Simulation summary

crystal & space group & method & result \\
\hline
Fr2EuP2O7 & C2/c & DFT-r2SCAN & magnetic moment at the Eu site 6.77 Bohr magnetons \\
cubic CaCu$_3$Sn$_4$O$_{12}$ & #204 & DFT-r2SCAN & magnetic moment at the Cu site 0.67 Bohr magnetons; magnetic moment at the O site 0.08 Bohr magnetons \\
orthorhombic Ba$_4$GaGe$_3$ & #25 & DFT-r2SCAN & magnetic moment at the Ga site 0.08 Bohr magnetons \\
NaLaEuH6 & P3 & DFT-r2SCAN & magnetic moment at the Eu site 6.61 Bohr magnetons \\
monoclinic RbLiPuS$_3$ & #11 & r²SCAN+rVV10 & magnetic moment at the Pu site 3.99 Bohr magnetons \\
RbK2GdNb2O8 & P-3m1 & DFT-r2SCAN & magnetic moment at the Gd site 6.85 Bohr magnetons \\
tetragonal MnFeSi$_2$ & #123 & DFT-r2SCAN & magnetic moment at the Mn site 0.80 Bohr magnetons; magnetic moment at the Fe site -0.09 Bohr magnetons \\
triclinic UHCl$_6$ & #2 & r²SCAN+rVV10 & magnetic moment at the U site 1.08 Bohr magnetons \\
MoFe14Si & Cmmm & DFT-r2SCAN & magnetic moment at the Mo site -0.59 Bohr magnetons; magnetic moment at the Si site -0.10 Bohr magnetons \\
tetragonal Zr$_{10}$CoSb$_5$ & #97 & DFT-r2SCAN & magnetic moment at the Co site 1.73 Bohr magnetons \\
orthorhombic PbNb$_2$F$_{11}$ & #72 & DFT-r2SCAN & magnetic moment at the Nb site 0.24 Bohr magnetons \\
cubic Cr$_3$Co$_2$N & #213 & DFT-r2SCAN & magnetic moment at the Co site 1.77 Bohr magnetons; magnetic moment at the N site -0.05 Bohr magnetons \\
Mg2MnGaN4 & Pmn21 & DFT-r2SCAN & magnetic moment at the Mn site 1.61 Bohr magnetons \\
SnTaV2O8 & Cmmm & r²SCAN+U & magnetic moment at the V site 1.25 Bohr magnetons \\
V6Ge2P & P-62m & DFT-r2SCAN & magnetic moment at the Ge site 0.05 Bohr magnetons \\
LaEuCoH6 & F-43m & DFT-r2SCAN & magnetic moment at the La site 0.12 Bohr magnetons; magnetic moment at the Eu site 6.73 Bohr magnetons; magnetic moment at the Co site 1.29 Bohr magnetons \\